{"compound": "Ag2HgGeSTe3", "space_group": "Cm", "method": "DFT-HSE06", "cell volume (Z = 2) [Å³]": 483.9}
{"compound": "intermetallic HfPd5Al4", "space_group": "P4/mmm", "method": "DFT-PBEsol", "cell volume (10 atoms) [Å³]": 147.2}
{"compound": "intermetallic Y4CuGa12", "space_group": "Im-3m", "method": "DFT-r2SCAN", "cell volume (34 atoms) [Å³]": 630.4}
{"compound": "LuOH", "space_group": "R-3m", "method": "MS0", "cell volume (hexagonal axes, Z = 6) [Å³]": 209.2}
{"compound": "intermetallic Ni2Cu7", "space_group": "P-31m", "method": "DFT-r2SCAN", "cell volume (Z = 1) [Å³]": 100.4}
{"compound": "PtCaAsN", "space_group": "P4/nmm", "method": "DFT (LDA)", "cell volume (Z = 2) [Å³]": 131.0}
{"compound": "Mg4SbTe2I", "space_group": "I-42m", "method": "r2SCAN+rVV10", "cell volume [Å³]": 550.4, "number of atoms in the cell": 16}
{"compound": "intermetallic TaPt5", "space_group": "Cmmm", "method": "EAM (force field)", "cell volume (12 atoms) [Å³]": 186.5}
{"compound": "CoZnTe2", "space_group": "P3m1", "method": "DFT-PBE", "cell volume (Z = 1) [Å³]": 108.1}
{"compound": "BiAg16B15O32", "space_group": "P1", "method": "r2SCANh", "cell volume (Z = 1) [Å³]": 936.3}
{"compound": "Mo3TaSeTe7", "space_group": "P3m1", "method": "rev-vdW-DF2", "cell volume (12 atoms) [Å³]": 300.4, "volume per atom [Å³]": 25.04}
{"compound": "Lu2O2S", "space_group": "P63/mmc", "method": "PET-OMat-S+D3(BJ) (machine-learned potential)", "cell volume [Å³]": 150.5, "number of formula units Z": 2}
{"compound": "potassium platinum scandium oxide (KPt2ScO6)", "space_group": "P-31m", "method": "DFT-r2SCAN", "cell volume [Å³]": 163.1, "number of formula units Z": 1}
{"compound": "bismuth mercury zinc oxide (BiHgZnO3)", "space_group": "P2/m", "method": "r2SCAN+rVV10", "cell volume (12 atoms) [Å³]": 195.5}
{"compound": "hafnium tin sulfide (HfSnS4)", "space_group": "Imma", "method": "DFT-PBE", "cell volume (Z = 4) [Å³]": 578.5}
{"compound": "intermetallic RuZn3", "space_group": "I4/mmm", "method": "DFT-PBEsol", "cell volume (Z = 4) [Å³]": 212.2}
{"compound": "AlGa2P2Sb", "space_group": "Cm", "method": "DFT-PBE", "cell volume (Z = 2) [Å³]": 282.8}
{"compound": "lithium gallium germanide (LiGaGe)", "space_group": "P63mc", "method": "PET-OMAD-S (machine-learned potential)", "cell volume (6 atoms) [Å³]": 101.5}
{"compound": "PaO2", "space_group": "Fm-3m", "method": "DFT-r2SCAN", "cell volume [Å³]": 160.7, "number of formula units Z": 4}
{"compound": "K4IBr2Cl", "space_group": "I4/mmm", "method": "DFT-PBEsol", "cell volume [Å³]": 504.6, "number of formula units Z": 2, "volume per atom [Å³]": 31.54}
{"compound": "Co7Ge3Si", "space_group": "P-6m2", "method": "DFT-r2SCAN", "remark": "doubtful", "cell volume (11 atoms) [Å³]": 131.0}
{"compound": "copper telluride (Cu2Te3)", "space_group": "C2/m", "method": "rev-vdW-DF2", "cell volume (Z = 4) [Å³]": 464.4}
{"compound": "CeNiAl", "space_group": "P-62m", "method": "SG4", "cell volume [Å³]": 159.9, "number of formula units Z": 3}
{"compound": "B1 LiCl", "method": "vdW-DF-cx", "cell volume (Z = 4) [Å³]": 132.7, "volume per atom [Å³]": 16.59}